Computed values

Within PET-OMat-S (machine-learned potential), simple cubic Bi in Pm-3m is found to have an energy per atom referenced to the R-3m structure of 53.10 meV/atom.